First-principles data

Q: What does r2SCAN meta-GGA give for Al2AgCuS3Te (Cm, no. 8)?
A: The volume of the unit cell (16 atoms) is 345.6 Å³ and the volume per atom is 21.60 Å³.